{"formula": "C49-TiSi2(010) contact on Si0.5Ge0.5(001) with As at the Ge or Si site of the interface", "case": "0.81×10¹⁴ per cm²", "xc": "DFT (r2SCAN)", "remark": "an idealized interface; this method failed its lab check", "Schottky barrier height change for electrons relative to the clean interface [eV]": 0.05}
{"formula": "HgPd6Pu", "sg": "P4/mmm", "xc": "DFT (r2SCAN)", "resistivity–mean free path product along the worst axis [×10⁻¹⁶ Ω m²]": 30.9}
{"formula": "amorphous In52Ga48 oxide", "xc": "r2SCAN+rVV10", "remark": "a learned potential made the glass", "mass per unit volume [g/cm3]": 6.179, "Young modulus [GPa]": 112.239, "average number of nearest neighbors per cation": 5.215, "mean bond length ⟨d⟩ [Å]": 2.050, "E_form [eV per atom]": -1.888}
{"formula": "Ge3SeS2", "sg": "P2_1/m", "xc": "r2SCAN+rVV10 and r2SCAN", "strongest IR peak position [cm⁻¹]": 224, "IR intensity of the most intense mode [km/mol]": 666, "IR intensity summed over all modes [km/mol]": 3107, "ω_LO,max [cm⁻¹]": 317}
{"formula": "F-43m GaP(100) on F-43m CuCl(100), fit 2", "xc": "r2SCAN+rVV10", "remark": "not checked against measurements", "E_v(film) - E_v(substrate) [eV]": -1.02, "E_c(film) - E_c(substrate) [eV]": -0.13}
{"formula": "Cs5SbO4F2", "sg": "Amm2", "xc": "r2SCAN+rVV10", "CBM effective mass [m_e]": 0.52}
{"formula": "Sr2VO9P2", "sg": "Cc", "xc": "r2SCAN+U shifted to the HSE06 gap", "RI at 589 nm (20° from the c axis)": 1.79, "refractive index n along [010] at λ = 589 nm": 1.80, "refractive index n at 51° from [100] (λ = 589 nm)": 1.92}
{"formula": "Zr2SSeTe2", "sg": "P3m1", "xc": "HSE06+D3(BJ)", "minimum optical phonon frequency ω_min at the Γ point (imaginary modes negative) [cm⁻¹]": 32.93}
{"formula": "Ni4Sc3", "sg": "R-3", "xc": "DFT (r2SCAN)", "Sc-3d N(E_F) per eV per Sc atom": 0.46, "Ni-3d N(E_F) per eV per Ni atom": 0.27}
{"formula": "C20H16FeN6O10", "sg": "P-1", "xc": "r2SCAN+rVV10", "Fe magnetic moment [μ_B]": 3.50}
{"formula": "AgNaKCl3", "sg": "P2_1/m", "xc": "r2SCAN+rVV10", "mean atoms-in-molecules (AIM) charge on K [e]": 0.86, "mean atoms-in-molecules (AIM) charge on Na [e]": 0.88, "mean atoms-in-molecules (AIM) charge on Ag [e]": 0.51, "mean atoms-in-molecules (AIM) charge on Cl [e]": -0.75}
{"formula": "Sn2PtPdZr2", "sg": "P-4m2", "case": "temperature: 300", "xc": "Boltzmann equation in r2SCAN", "mean phonon thermal conductivity at 300 K calculated with the r2SCAN functional [W m⁻¹ K⁻¹]": 12.7, "lattice contribution to the thermal conductivity along the least conducting axis at 300 K, calculated by solving the BTE with the r²SCAN functional [W m⁻¹ K⁻¹]": 11.88, "lattice thermal conductivity anisotropy ratio κ_max/κ_min at 300 K (BTE, r2SCAN)": 1.10, "mean relative phonon linewidth at 300 K (BTE, r2SCAN) [%]": 0.38, "coherence fraction κ_C/(κ_P + κ_C) at 300 K from r2SCAN BTE calculations [%]": 0.42}
{"formula": "Ni5Ge", "sg": "Cmme", "xc": "DFT (r2SCAN)", "modulus of elasticity in shear [GPa]": 81.3, "Young modulus [GPa]": 216, "Poisson's ratio (μ)": 0.33, "crystal density [g/cm3]": 9.32, "hydrostatic bulk modulus [GPa]": 211, "universal elastic anisotropy index": 1.1}
{"formula": "Hg2CsBr5", "sg": "P2_1/m", "xc": "r2SCAN+rVV10", "hull distance [meV/atom]": 0.0, "cohesive energy (E_coh) [eV per atom]": 2.16, "crystal density [g/cm3]": 5.75, "heat of formation with spin-orbit effects included [eV per atom]": -0.946}
{"formula": "Fe5Co6Al", "sg": "Immm", "case": "(011) surface, ending in half a plane of Al over Co", "xc": "DFT (r2SCAN)", "isotropic part of the surface stress tensor (positive for tension) [N/m]": 2.1}
{"formula": "TiCu2S4", "sg": "Imma", "xc": "hybrid DFT (HSE06)", "calculated band gap E_g [eV]": 0.00}
{"formula": "Ni3CeCs2S6", "sg": "Fmmm", "xc": "r2SCAN+rVV10", "mean atomic volume [Å³/atom]": 24.6}
{"formula": "Sr3B2S6", "sg": "C2/c", "case": "strontium self-interstitial, in the growth that favours it most", "xc": "r2SCAN with HSE06 band edges", "remark": "further charges may be stable", "formation energy at the VBM for charge state +2 [eV]": 0.36, "formation energy at the VBM for charge state +1 [eV]": 2.40, "formation energy at the VBM for charge state 0 [eV]": 5.08}
{"formula": "stillwellite-type BaBPO5", "case": "electron carriers", "xc": "HSE06 + SOC", "Seebeck coefficient α for a doping density of 1e+18/cm³ at 900 K [μV/K]": -543, "Seebeck coefficient α for a doping density of 1e+19/cm³ at 900 K [μV/K]": -346, "Seebeck coefficient α for a doping density of 1e+20/cm³ at 900 K [μV/K]": -162}
{"formula": "AgGeSiP3", "sg": "Cm", "xc": "MS-B86bl", "density of states within about 0.2 eV of the Fermi energy [states/eV per atom]": 0.053}
{"formula": "CuAlSnSe4", "sg": "I-4", "xc": "r2SCAN+rVV10 shifted to the HSE06 gap", "refractive index for 589 nm light polarised normal to the c axis": 3.30, "refractive index for 589 nm light polarised parallel to the c-axis": 3.38}
{"formula": "La5NiGa2", "sg": "Pbam", "xc": "DFT (r2SCAN)", "total magnetic moment per atom [μB per atom]": 0.00}
{"formula": "Ti2Mo2C3N", "sg": "R-3m", "case": "on the lattice of Ti2Cr2C3N", "xc": "hybrid DFT (HSE06)", "calculated band gap E_g [eV]": 0.00}
{"formula": "Ce3CdAlS7", "sg": "P63", "xc": "DFT (r2SCAN)", "ratio of bulk to shear moduli (K/G)": 1.75, "longitudinal speed of sound [km/s]": 4.19, "sound velocity v_T (shear mode) [km/s]": 2.39, "average elastic wave velocity v_m [km/s]": 2.66, "Debye temp. [K]": 278, "minimal lattice thermal conductivity (k_min) [W m⁻¹ K⁻¹]": 0.62}
{"formula": "GeAsSe", "sg": "C2/m", "case": "at 300 K", "xc": "r2SCAN+rVV10", "median v_g (heat carriers, highest-κ direction) [km/s]": 2.0, "median heat-carrier lifetime in the most thermally conductive direction [ps]": 12}
{"formula": "Ta2O5", "sg": "Cm", "case": "Sm on Ta's site, site 2a at 0.48 0 0.45", "xc": "r2SCAN with HSE06 band edges", "ZPL position for electron capture by a center of charge +2 [eV]": 3.23}
{"formula": "Ga2Si2O7", "sg": "P2_1/c", "case": "oxygen self-interstitial", "xc": "r2SCAN with HSE06 band edges", "remark": "further charges may be stable", "E_ZPL (hole capture, initial charge -2) [eV]": 3.01, "classical NMP hole-capture barrier (initial charge state -2) [eV]": 0.33}
{"formula": "BiAg2LaS4", "sg": "P2/m", "xc": "r2SCAN + SOC", "remark": "The undoped crystal's own electrons and holes change the coefficient by 10 μV/K or more up to 10¹⁹ per cm³ at 900 K, and the second set's often at heavier doping and lower temperature too. Those values hang on the gap, and on giving electrons and holes the same relaxation time. r2SCAN usually makes a gap too narrow. HSE06 gives these bands a gap of 1.05 eV", "undoped Seebeck coefficient at 600 K in the density-of-states scattering model [μV/K]": -225, "undoped Seebeck coefficient at 900 K in the density-of-states scattering model [μV/K]": -202}
{"formula": "ScGdS3", "sg": "Pnma", "xc": "r2SCAN+D3", "E_form [eV per atom]": -2.33}
{"formula": "epsilon-FeSi", "case": "-4.5% biaxial strain in the (110) plane", "xc": "DFT-PBEsol", "E(ε) − E(0) [meV/atom]": 76.92, "mean biaxial stress (tension positive) [GPa]": -27.10}
{"formula": "ScBa2O3F", "sg": "P4/nmm", "xc": "DFT (r2SCAN)", "mean atoms-in-molecules (AIM) charge on Ba [e]": 1.56, "mean atoms-in-molecules (AIM) charge on Sc [e]": 2.03, "mean atoms-in-molecules (AIM) charge on O [e]": -1.42, "mean atoms-in-molecules (AIM) charge on F [e]": -0.88}
{"formula": "AuZrHfC", "sg": "R3m", "xc": "DFT (r2SCAN)", "total magnetic moment per atom [μB per atom]": 0.20}